Simulation summary

Cd5ZnSSe5 (space group R3), -1% biaxial strain in the (0001) plane; PBEsol; lowest optical-branch frequency at the BZ center (negative for an imaginary mode): 35.09 cm-1
CuAlSiO4 (space group #74); MACE-MPA-0 (machine-learned potential); lowest optical-branch frequency at the BZ center (negative for an imaginary mode): -45.95 cm-1